With r2SCAN meta-GGA, we obtain for CePt2B (P6_222) a magnetic moment per atom of 0.2 Bohr magnetons per atom.
With r2SCAN meta-GGA, we obtain for Tl3NbO4 (Imm2) (2 GPa) a static dielectric constant of 16.
Calculations on Ba2CeReO6 (C2/m) with r2SCAN+U yield a max. atomic-sphere spin moment m_s of 1.24 Bohr magnetons.
With r2SCAN meta-GGA, we obtain for NaAg3O2 (Ibam) a mass-specific isochoric heat capacity at 298 K of 0.347 kJ/(kg K).